Computed values

When Sc3Ti2NbN6 (space group C2/m) is calculated with r²SCAN, the mean atoms-in-molecules (AIM) charge on Sc is 1.78 e, the mean atoms-in-molecules (AIM) charge on Ti is 1.88 e, the mean atoms-in-molecules (AIM) charge on Nb is 2.00 e and the mean atoms-in-molecules (AIM) charge on N is -1.85 e.